Computed values

AgCd2GaSe4 (space group Pm), electrons
functional: HSE06 + SOC
S (600 K, doping 1e+18 cm⁻³): -40 μV/K
S (600 K, doping 1e+19 cm⁻³): -79 μV/K
S (600 K, doping 1e+20 cm⁻³): -45 μV/K

O4ScTa (space group C2/c), mobile electrons
functional: r2SCAN + SOC
S (600 K, doping 1e+18 cm⁻³): -725 μV/K
S (600 K, doping 1e+19 cm⁻³): -527 μV/K
S (600 K, doping 1e+20 cm⁻³): -332 μV/K
S (600 K, doping 1e+21 cm⁻³): -161 μV/K

La2O3 (space group R-3c), mobile electrons
functional: HSE06 + SOC
S (600 K, doping 1e+18 cm⁻³): -517 μV/K
S (600 K, doping 1e+19 cm⁻³): -322 μV/K
S (600 K, doping 1e+20 cm⁻³): -149 μV/K
S (600 K, doping 1e+21 cm⁻³): -91 μV/K

La3SiN4F (space group Pnma), holes
functional: r2SCAN + SOC
S (600 K, doping 1e+18 cm⁻³): 715 μV/K
S (600 K, doping 1e+19 cm⁻³): 517 μV/K
S (600 K, doping 1e+20 cm⁻³): 318 μV/K
S (600 K, doping 1e+21 cm⁻³): 119 μV/K

Ba3Mg2Sb4 (space group C2/m), p-type carriers
functional: r2SCAN + SOC
remark: The undoped crystal's own electrons and holes change the coefficient by 10 μV/K or more up to 10²⁰ per cm³ at 300 K, up to 10²⁰ at 600 K and up to 10²⁰ at 900 K, and the second set's often at heavier doping and lower temperature too. Those values, of which some even have their sign reversed, hang on the overlap, and on giving electrons and holes the same relaxation time. r2SCAN can close a real gap. HSE06 gives these bands no gap
S (600 K, doping 1e+18 cm⁻³): -21 μV/K
S (600 K, doping 1e+19 cm⁻³): -18 μV/K
S (600 K, doping 1e+20 cm⁻³): 12 μV/K

O7STe2 (space group Pmn2_1), mobile electrons
functional: HSE06 + SOC
S (600 K, doping 1e+18 cm⁻³): -737 μV/K
S (600 K, doping 1e+19 cm⁻³): -539 μV/K
S (600 K, doping 1e+20 cm⁻³): -342 μV/K
S (600 K, doping 1e+21 cm⁻³): -152 μV/K

GeO2 (space group Ama2), p-type carriers
functional: HSE06 + SOC
remark: The holes are so heavy that they may hop rather than move in bands, which the calculation assumes
S (600 K, doping 1e+18 cm⁻³): 881 μV/K
S (600 K, doping 1e+19 cm⁻³): 682 μV/K
S (600 K, doping 1e+20 cm⁻³): 484 μV/K
S (600 K, doping 1e+21 cm⁻³): 289 μV/K

K2Mg(CO3)2·4H2O (space group P21/c), electrons
functional: HSE06 + SOC
S (600 K, doping 1e+18 cm⁻³): -517 μV/K
S (600 K, doping 1e+19 cm⁻³): -321 μV/K
S (600 K, doping 1e+20 cm⁻³): -142 μV/K